Calculated properties

When NaPO3 (P21/c) is calculated with r²SCAN, the volume of the unit cell is 268.0 Å³ and the number of formula units Z is 4. We ran r²SCAN on Sc2ZrN3 (P-3m1, #164) and found that its cell volume V (6 atoms) is 69.54 Å³. We ran BEEF-vdW on AlPd3 (R-3m, #166) and found that its unit cell volume (hexagonal axes, 12 atoms) is 182.4 Å³. When TiAu2Al (Fm-3m, #225) is calculated with LDA, the unit cell volume (Z = 4) is 252.3 Å³ and the volume per atom is 15.77 Å³. When Y3GeTe2 (Immm, #71) is calculated with r2SCAN+rVV10, the unit cell volume (Z = 2) is 334.4 Å³. We ran r2SCAN+rVV10 on CsHf16C12Sb8 (P-3m1, #164) and found that its volume of the conventional unit cell (37 atoms) is 727.4 Å³. We ran r2SCAN+D3(BJ) on H12CuPbN2O6 (P-1, #2) and found that its volume of the conventional unit cell (22 atoms) is 171.1 Å³ and its volume per atom is 7.775 Å³. We ran r²SCAN on BaSrTi2O6 (BST50) (P4mm, #99) and found that its unit cell volume is 124.5 Å³ and its number of atoms in the cell is 10. When Ag2Mg2SeO6 (C2/m) is calculated with r²SCAN, the volume of the conventional unit cell (22 atoms) is 280.9 Å³ and the volume per atom is 12.77 Å³. We ran GGA-PBE on L10 NiCu and found that its unit cell volume is 22.62 Å³ and its number of atoms in the cell is 2. When NaBiO2 (Fdd2, #43) is calculated with r2SCAN+rVV10, the volume of the unit cell is 480.6 Å³, the number of atoms in the cell is 32 and the volume per atom is 15.02 Å³. When CsICl2 (Pa-3) is calculated with r2SCAN+rVV10, the unit cell volume (16 atoms) is 605.1 Å³. When Ac4O5Te (I-4m2, #119) is calculated with r²SCAN, the cell volume (Z = 2) is 454.0 Å³. We ran GGA-PBEsol on GeHfO4 (Cmmm, #65) and found that its cell volume (Z = 2) is 132.6 Å³ and its volume per atom is 11.05 Å³. When SrBiScHfO6 (Pc) is calculated with r²SCAN, the cell volume (Z = 2) is 272.2 Å³. We ran SCAN on Pt5NiAg4 (P4/mmm, #123) and found that its conventional cell volume is 151.8 Å³ and its number of formula units Z is 1. We ran GGA-PBEsol on SrLaAg2As2 (P-3m1, #164) and found that its cell volume (Z = 1) is 141.6 Å³. When Zr30Sn18Si5Sb (R-3m, #166) is calculated with r²SCAN, the volume of the conventional unit cell (hexagonal axes) is 3478 Å³ and the number of atoms in the cell is 162. When Ir3Al (I4/mcm, #140) is calculated with SG4, the unit cell volume (16 atoms) is 222.3 Å³. We ran r²SCAN on YFeCoGe2 (I-4m2) and found that its unit-cell volume (Z = 2) is 163.3 Å³ and its volume per atom is 16.33 Å³. When LiZr2N3 (P-3m1, #164) is calculated with HSE06, the conventional cell volume (Z = 1) is 70.44 Å³. When Hg2Zn3Se4Te (R3m, #160) is calculated with MACE-MPA-0+D3(BJ) (machine-learned potential), the unit-cell volume (hexagonal axes) is 796.4 Å³, the number of formula units Z is 3 and the volume per atom is 26.55 Å³. We ran r²SCAN on Sr6MgRu2O12 (C2/m, #12) and found that its unit cell volume is 577.5 Å³, its number of atoms in the cell is 42 and its volume per atom is 13.75 Å³. When ZrPtGe2 (Pmma) is calculated with LDA, the conventional cell volume (Z = 2) is 134.1 Å³ and the volume per atom is 16.76 Å³.